Simulation summary

| Crystal | Space group | Functional | Theoretical smallest vertical gap minus fundamental gap at the TASK level [eV] |
|---|---|---|---|
| laffittite (AgHgAsS3) | - | TASK | 0.07 |
| orthorhombic InGeAs | Imm2, orthorhombic | TASK | 0.00 |